DFT results

Calculations on Hf₂Ni₂Si₃ (space group Cmcm, No. 63) with r2SCAN yield a compression modulus of 180 GPa.